- GeVTe₆ (#12), (201) surface plane, terminated by half a layer of Te over Te, Te, half a layer of Te and V, from the bulk band edges: r²SCAN+rVV10 surface electron affinity (EA) 4.52 eV
- h-BN (P63/mmc): r²SCAN+D4 barrier height for layer gliding 1.12 meV/Å², interlayer sliding barrier (at the harder gap if there are two) 1.12 meV/Å²
- SnZrNi₂O₆ (#146): r²SCAN+U shifted to the HSE06 gap long-wavelength limit of the optical refractive index n_∞ 2.05, high-frequency dielectric constant ε_∞ 4.19, index of refraction n for 589 nm light 2.09, static electronic birefringence 0.032, birefringence at a wavelength of 589 nm 0.034, V_d 33
- SnAu₂Ca (#225): r2SCAN mean Ca Bader volume 12.6 Å³, mean Au Bader volume 25.8 Å³, mean Sn Bader volume 22.2 Å³
- Zn₄CuPt₂Ba (#166): r2SCAN Ba 5p orbital occupancy per atom 6.0, centre of gravity of the occupied Ba 5p states with respect to the Fermi energy -13.83 eV, Pt 5d orbital occupancy per atom 9.4, centre of gravity of the occupied Pt 5d states with respect to the Fermi energy -3.35 eV, Cu 3d orbital occupancy per atom 9.8, centre of gravity of the occupied Cu 3d states with respect to the Fermi energy -3.27 eV
- Sn₄Pt₃ (#166): r2SCAN reflectance trough wavelength 530 nm, reflectance R(λ_dip) 52 %
- P4/mmm CoPt(001) covered by I4₁md TaAs(001): r²SCAN+rVV10 closest atomic contact across the interface 2.53 angstrom, contact potential across the interface -0.695 eV
- Ra4NiRe2O12 (R-3m): r²SCAN+U shifted to the HSE06 gap photon energy at which the direct absorption coefficient reaches 1 μm⁻¹ 3.56 eV, calculated onset–gap separation (E_onset − E_gap) 0.17 eV, photon energy at which the direct absorption coefficient reaches 10 μm⁻¹ 3.69 eV, α at 589 nm (direct transitions only) 0.00 per μm, limiting efficiency of a 0.5-micrometre-thick solar cell based on the direct absorption spectrum 1.1 %
- Y2PdAg (P4/mmm): r2SCAN unscreened free-carrier plasma energy ħω_p 5.77 eV, unscreened plasma energy (minimum over polarisation directions) 5.68 eV, lowest bulk plasmon energy 11.33 eV, localised surface plasmon Q factor (−ε_1/ε_2) for 633 nm light 0.41, total solar absorptance of an opaque surface 39 %, fraction of daylight transmitted by a 10-nm-thick film 51 %
- In₃Ni₂Sc₃ (#189): r2SCAN nearest-neighbour Sc–Ni distance 2.74 angstrom, nearest-neighbour Ni–In distance 2.80 angstrom
- Nb₂Ti₄C₃Sb₃ (#15): r2SCAN electronic density of states at the Fermi level N(E_F) 0.52 per eV per atom
- Mn₂Ba₂O₅ (#141): r2SCAN magnetic moment per atom 0.00 μ_B/atom
- PtTh₂P₂ (#194): r2SCAN nearest-neighbour Pt–P distance 2.41 angstrom, nearest-neighbour Th–P distance 2.92 angstrom
- magnesium metaborate (#60): r2SCAN Mg-projected mean phonon frequency 295 cm⁻¹, B-projected mean phonon frequency 912 cm⁻¹, O-projected mean phonon frequency 547 cm⁻¹
- AgBa₂P (#166), neutral silver vacancy defect, Ag-rich: r2SCAN formation enthalpy -0.08 eV
- FeTe (Cmme): r²SCAN+rVV10 shear elastic modulus 17.6 GPa, Young's modulus of elasticity 42.3 GPa, Poisson ratio 0.20, ρ 6.06 g/cm^3, bulk modulus under hydrostatic loading 22.3 GPa, elastic anisotropy (universal index) 0.75 [measured: FeTe (tetragonal, P4/nmm): density = 6.8 g/cm³ (298 K)]